Computed values

compound & symmetry & theory & remark & result \\
\hline
GaAs & - & PBEsol+D3(BJ) & - & cell volume V (8 atoms) 176.3 Å³ \\
Ir₃ThB₂ & P6/mmm, no. 191 & PBEsol & - & cell volume V (6 atoms) 82.10 Å³; volume per atom 13.68 Å³ \\
CdLiF₃ & Pm3̄m, no. 221 & PBE & - & cell volume V (5 atoms) 52.42 Å³; volume per atom 10.48 Å³ \\
Ga₂MgSiAs₄ & I4̄2m, no. 121 & r²SCAN+rVV10 & - & cell volume V 366.2 Å³; number of atoms in the cell 16 \\
RuCaLi₂Si & P4/nmm, no. 129 & r²SCAN & - & cell volume V (Z = 2) 212.4 Å³ \\
Sc₆C & P3̄1m, no. 162 & HSE06 & - & cell volume V (Z = 1) 156.6 Å³ \\
ordered InTe₀.₆S₀.₄ & I4/mmm, no. 139 & PET-OMAD-S (machine-learned potential) & - & cell volume V (20 atoms) 525.5 Å³ \\
MnMgO₂ & Cm, no. 8 & PBE & not the ground state & cell volume V (8 atoms) 89.31 Å³ \\
CrTi₃N₄ & C2/m, no. 12 & PBEsol & - & cell volume V 144.4 Å³; number of formula units Z 2 \\
NbCoNiSi2 & I-4m2 & PET-OMat-S (machine-learned potential) & - & cell volume V (Z = 2) 129.3 Å³ \\
Ti2Ta3Mo4 & I4/mmm & r²SCAN & - & cell volume V (Z = 2) 295.9 Å³ \\
FeMnSi₂ & P2₁, no. 4 & PET-OMat-S (machine-learned potential) & - & cell volume V (Z = 2) 89.58 Å³; volume per atom 11.20 Å³ \\
CdZnO2 & R3m & PET-OMat-S (machine-learned potential) & - & cell volume V (hexagonal axes) 175.2 Å³; number of formula units Z 3; volume per atom 14.60 Å³ \\
CuTiSnS4 & Imma & PBE & - & cell volume V (28 atoms) 558.9 Å³ \\
SrPdO3 & Pnma & r²SCAN & - & cell volume V 247.4 Å³; number of atoms in the cell 20 \\
rutile RuO₂ & - & PBE & - & cell volume V (Z = 2) 63.89 Å³ \\
BiThPo & I4/mmm, no. 139 & r²SCAN+rVV10 & - & cell volume V (Z = 4) 389.4 Å³ \\
SiGe & P6̄m2, no. 187 & LDA & - & cell volume V 164.9 Å³; number of formula units Z 4 \\
Ag₅Pt & P4/mmm, no. 123 & LDA & - & cell volume V 94.91 Å³; number of formula units Z 1 \\
Ge₄Si & C2/m, no. 12 & PBEsol & - & cell volume V 446.7 Å³; number of formula units Z 4; volume per atom 22.33 Å³ \\
Na2MgC4 & C2/m & r²SCAN & - & cell volume V (28 atoms) 532.8 Å³; volume per atom 19.03 Å³ \\
Ti₃Hf₂CN₄ & I4mm, no. 107 & PBEsol & - & cell volume V (20 atoms) 207.7 Å³ \\
MoCrO₄ & Cm, no. 8 & r²SCAN+U & - & cell volume V (Z = 6) 381.2 Å³ \\
Bi₂Sr₅O₂ & P4/mmm, no. 123 & r²SCAN+rVV10 & - & cell volume V 256.7 Å³; number of atoms in the cell 9 \\